With r2SCAN+rVV10, we obtain for Sc2CCl2 (R-3m) a net magnetic moment per formula unit of 0.00 μB.
With PBEsol+SOC, we obtain for Mn2FeGa (P4/mmm) (remark: other calculations of this phase find no net moment) a magnetic moment of 5.58 μB/formula unit.
With DFT (PBEsol), we obtain for Fe3As (Pm-3n) a magnetic moment per formula unit of 6.74 μB.
Calculations on α-CoI2 with r2SCAN+rVV10 yield a magnetic moment per formula unit of 0.00 μB.
With DFT (r2SCAN), we obtain for Na2CaH4 (Cmmm) a total spin moment per formula unit of 0.00 μB.
Calculations on ScZr4B4C3 (P-3m1) with DFT (PBEsol) yield a net magnetic moment per formula unit of 0.00 μB.
With r2SCAN+rVV10, we obtain for HgCd3Se4 (P-43m) a net moment per formula unit of 0.00 μB.
With DFT (r2SCAN), we obtain for Li2Ba3In5 (P4/mbm) a magnetic moment per formula unit of 0.00 μB.